{"formula": "Sr3Ir4Ga4", "sg": "I-43m", "xc": "r2SCAN", "elastic stiffness constant C11 [GPa]": 172, "elastic stiffness constant C12 [GPa]": 77.5, "elastic stiffness constant C44 [GPa]": 44.2}
{"formula": "Dy2Cr2C3", "sg": "C2/m", "xc": "r2SCAN", "elastic stiffness constant C44 [GPa]": 56.4, "elastic stiffness constant C55 [GPa]": 91.2, "elastic stiffness constant C66 [GPa]": 97.8, "elastic stiffness constant C15 [GPa]": -33.1, "elastic stiffness constant C25 [GPa]": 12.2, "elastic stiffness constant C35 [GPa]": 28.3}
{"formula": "Sc5Sn3Se", "sg": "P63/mcm", "xc": "r2SCAN", "elastic stiffness constant C11 [GPa]": 177, "elastic stiffness constant C12 [GPa]": 47.3, "elastic stiffness constant C13 [GPa]": 36.8, "elastic stiffness constant C33 [GPa]": 128, "elastic stiffness constant C44 [GPa]": 49.9}
{"formula": "CsAgP2O6", "sg": "P21/c", "xc": "r2SCAN", "elastic stiffness constant C44 [GPa]": 18.4, "elastic stiffness constant C55 [GPa]": 20.4, "elastic stiffness constant C66 [GPa]": 12.0, "elastic stiffness constant C15 [GPa]": -0.3, "elastic stiffness constant C25 [GPa]": 7.3, "elastic stiffness constant C35 [GPa]": -8.0}
{"formula": "AgIn3Sn2Se8", "sg": "R3m", "xc": "r2SCAN+rVV10", "elastic stiffness constant C11 [GPa]": 74.4, "elastic stiffness constant C12 [GPa]": 55.2, "elastic stiffness constant C13 [GPa]": 47.3, "elastic stiffness constant C33 [GPa]": 54.8, "elastic stiffness constant C44 [GPa]": 11.3, "elastic stiffness constant C14 [GPa]": 7.9}
{"formula": "AgPdO2", "sg": "C2/m", "xc": "r2SCAN", "elastic stiffness constant C46 [GPa]": -13.3}
{"formula": "Ti2Rh3Ir3", "sg": "Pmmm", "xc": "r2SCAN", "elastic stiffness constant C44 [GPa]": 211, "elastic stiffness constant C55 [GPa]": 211, "elastic stiffness constant C66 [GPa]": 215}
{"formula": "Nb2IrAl3", "sg": "P63/mmc", "xc": "r2SCAN", "elastic stiffness constant C11 [GPa]": 317, "elastic stiffness constant C12 [GPa]": 102, "elastic stiffness constant C13 [GPa]": 128, "elastic stiffness constant C33 [GPa]": 329, "elastic stiffness constant C44 [GPa]": 116}
{"formula": "cubic Laves phase HfCr2", "xc": "r2SCAN", "elastic stiffness constant C11 [GPa]": 147, "elastic stiffness constant C12 [GPa]": 21.5, "elastic stiffness constant C44 [GPa]": 70.9}
{"formula": "Ca2RhBi2", "sg": "C2/m", "xc": "r2SCAN+rVV10", "elastic stiffness constant C46 [GPa]": 1.0}
{"formula": "C13H8BrClFNO", "sg": "P-1", "xc": "r2SCAN+rVV10", "elastic stiffness constant C24 [GPa]": 1.8, "elastic stiffness constant C25 [GPa]": 0.8, "elastic stiffness constant C26 [GPa]": -3.3, "elastic stiffness constant C34 [GPa]": -3.7, "elastic stiffness constant C35 [GPa]": 5.6, "elastic stiffness constant C36 [GPa]": -1.1}
{"formula": "potassium copper phosphate (KCuPO4)", "sg": "P21", "xc": "r2SCAN", "elastic stiffness constant C11 [GPa]": 84.9, "elastic stiffness constant C12 [GPa]": 46.9, "elastic stiffness constant C13 [GPa]": 36.4, "elastic stiffness constant C22 [GPa]": 108, "elastic stiffness constant C23 [GPa]": 39.9, "elastic stiffness constant C33 [GPa]": 66.9}
{"formula": "CsGaH2", "sg": "Pnma", "xc": "r2SCAN", "elastic stiffness constant C44 [GPa]": 12.3, "elastic stiffness constant C55 [GPa]": 12.4, "elastic stiffness constant C66 [GPa]": 9.5}
{"formula": "vanadium tetrafluoride (VF4)", "sg": "P21/c", "xc": "r2SCAN+U+rVV10", "elastic stiffness constant C11 [GPa]": 39.8, "elastic stiffness constant C12 [GPa]": 12.7, "elastic stiffness constant C13 [GPa]": 21.5, "elastic stiffness constant C22 [GPa]": 47.8, "elastic stiffness constant C23 [GPa]": 31.6, "elastic stiffness constant C33 [GPa]": 70.8}
{"formula": "beta-gadolinium dihydride", "xc": "r2SCAN", "elastic stiffness constant C11 [GPa]": 125, "elastic stiffness constant C12 [GPa]": 57.6, "elastic stiffness constant C44 [GPa]": 67.2}
{"formula": "Sc3Mg3Pt2", "sg": "P-62m", "xc": "r2SCAN", "elastic stiffness constant C11 [GPa]": 126, "elastic stiffness constant C12 [GPa]": 68.9, "elastic stiffness constant C13 [GPa]": 66.2, "elastic stiffness constant C33 [GPa]": 105, "elastic stiffness constant C44 [GPa]": 26.0}
{"formula": "La(SH)2Br", "sg": "P21/m", "xc": "r2SCAN", "elastic stiffness constant C46 [GPa]": 1.4}
{"formula": "NdMnSi2", "sg": "Cmcm", "xc": "r2SCAN", "elastic stiffness constant C11 [GPa]": 151, "elastic stiffness constant C12 [GPa]": 45.2, "elastic stiffness constant C13 [GPa]": 40.1, "elastic stiffness constant C22 [GPa]": 186, "elastic stiffness constant C23 [GPa]": 60.2, "elastic stiffness constant C33 [GPa]": 144}
{"formula": "InSb2S4Cl", "sg": "C2/m", "xc": "r2SCAN+rVV10", "elastic stiffness constant C44 [GPa]": 17.8, "elastic stiffness constant C55 [GPa]": 21.5, "elastic stiffness constant C66 [GPa]": 32.6, "elastic stiffness constant C15 [GPa]": 12.3, "elastic stiffness constant C25 [GPa]": 7.9, "elastic stiffness constant C35 [GPa]": -0.5}
{"formula": "Mg3ZnIn", "sg": "C2/m", "xc": "r2SCAN", "elastic stiffness constant C11 [GPa]": 76.9, "elastic stiffness constant C12 [GPa]": 21.9, "elastic stiffness constant C13 [GPa]": 41.7, "elastic stiffness constant C22 [GPa]": 92.1, "elastic stiffness constant C23 [GPa]": 35.2, "elastic stiffness constant C33 [GPa]": 63.1}
{"formula": "Pd2GaAl", "sg": "P21", "xc": "r2SCAN", "elastic stiffness constant C44 [GPa]": 61.2, "elastic stiffness constant C55 [GPa]": 60.8, "elastic stiffness constant C66 [GPa]": 60.8, "elastic stiffness constant C15 [GPa]": -0.8, "elastic stiffness constant C25 [GPa]": -2.2, "elastic stiffness constant C35 [GPa]": -1.8}
{"formula": "Sr2Cr3As2O2", "sg": "I4/mmm", "xc": "r2SCAN", "elastic stiffness constant C11 [GPa]": 176, "elastic stiffness constant C12 [GPa]": 70.0, "elastic stiffness constant C13 [GPa]": 44.5, "elastic stiffness constant C33 [GPa]": 78.3, "elastic stiffness constant C44 [GPa]": 64.3, "elastic stiffness constant C66 [GPa]": 72.7}
{"formula": "Mg2Ag3Al", "sg": "Cmmm", "xc": "r2SCAN", "elastic stiffness constant C11 [GPa]": 152, "elastic stiffness constant C12 [GPa]": 24.0, "elastic stiffness constant C13 [GPa]": 73.1, "elastic stiffness constant C22 [GPa]": 148, "elastic stiffness constant C23 [GPa]": 70.9, "elastic stiffness constant C33 [GPa]": 96.1}
{"formula": "ScPtGa4", "sg": "Cmcm", "xc": "r2SCAN", "elastic stiffness constant C11 [GPa]": 151, "elastic stiffness constant C12 [GPa]": 68.6, "elastic stiffness constant C13 [GPa]": 97.9, "elastic stiffness constant C22 [GPa]": 232, "elastic stiffness constant C23 [GPa]": 71.6, "elastic stiffness constant C33 [GPa]": 124}